Simulation summary

| Formula | Space group | System | Theory | Result |
|---|---|---|---|---|
| tetragonal CuNi4Al5 | P4/mmm, no. 123 | - | r²SCAN | DOS within ~0.2 eV of EF 0.369 states/eV per atom |
| alpha-quartz SiO2 | - | +4.5% shear strain between [1-100] and [0001] | PET-OMAD-S (machine-learned potential) | lowest zone-centre optic mode frequency (negative when imaginary) 115.3 1/cm |
| orthorhombic Ag2In2GaSn3 | C222, no. 21 | +2% biaxial strain in the (100) plane | r²SCAN | volume 23.8 Å³/atom |
| rhombohedral CuZr2N | R-3m, no. 166 | - | HSE | calculated bandgap energy 0.00 eV |